With r2SCAN with spin–orbit coupling, we obtain for holes in ScGaO3 [P6_3/mmc, hexagonal] a Seebeck coefficient (1e+18 cm⁻³ doping, 300 K) of 581 uV/K, a Seebeck coefficient (1e+19 cm⁻³ doping, 300 K) of 384 uV/K, a Seebeck coefficient (1e+20 cm⁻³ doping, 300 K) of 200 uV/K and a Seebeck coefficient (1e+21 cm⁻³ doping, 300 K) of 74 uV/K.
With vdW-DF2, we obtain for NiSi2 [Fm-3m] a density of electronic states g(E) within roughly 0.2 eV on either side of the Fermi level of 0.328 states/eV per atom and an average v_F of 7.421 10⁵ m/s.
With r²SCAN, we obtain for Sr2HfZrO6 [Fm-3m] a formation energy from the elements of -3.58 eV/atom.
With r²SCAN, we obtain for Mg4Ta6Mo6In2C9 [C2/m, monoclinic] a net magnetization of 0.00 Bohr magnetons per atom.
With r²SCAN, we obtain for Hf3TiAs2P2 [P3m1, trigonal] an interband imaginary permittivity ε″ at 3 eV of 11 and an interband imaginary permittivity ε″ at 5 eV of 9.3.
Calculations on Sc4Al2O9 [P2_1/c, monoclinic] with HSE yield a computed direct band gap of 6.25 eV.
Calculations on cubic HfO2(110) on top of Ga2AsP(100) [zincblende (110)] with r2SCAN+rVV10 with HSE06 band edges yield a valence band offset ΔE_v (positive if lower in Ga2AsP) of -2.80 eV and a conduction band offset ΔE_c (positive if lower in Ga2AsP) of 0.88 eV.
With r2SCAN+rVV10, we obtain for the (10-1) surface of Ba2SrSnSe4 [P2/m, monoclinic] (outermost layer BaSnSe2, subsurface Se, from the bulk band edges) a surface EA of 2.73 eV.
Calculations on Pb2ZrTiO6(100) [perovskite (110)] on top of Bi2S3(100) with r2SCAN+rVV10 with HSE06 band edges yield a valence band offset ΔE_v (positive if lower in Bi2S3) of -0.83 eV.
With r2SCAN+rVV10, we obtain for tin-119 Mössbauer spectra of Cs2SnS3 [C2/m, monoclinic] a Sn Mössbauer shift δ (w.r.t. CaSnO3 or SnO2) of 1.30 mm/s, a quadrupolar splitting for Sn of 1.36 mm/s, an electric field gradient V_zz at Sn of -14.6 ×10²¹ V/m² and a quadrupole asymmetry parameter for tin of 0.89.
Calculations on holes in RbLi2(BH4)3 [P6222] with HSE06 with spin–orbit coupling yield a Seebeck coefficient (1e+18 cm⁻³ doping, 600 K) of 699 uV/K, a Seebeck coefficient (1e+19 cm⁻³ doping, 600 K) of 501 uV/K, a Seebeck coefficient (1e+20 cm⁻³ doping, 600 K) of 307 uV/K and a Seebeck coefficient (1e+21 cm⁻³ doping, 600 K) of 146 uV/K.
Calculations on Pd2PtHg2O8 [C2/m, monoclinic] with MACE-MPA-0 (machine-learned potential) yield an average volume per atom of 13.8 Å^3/atom.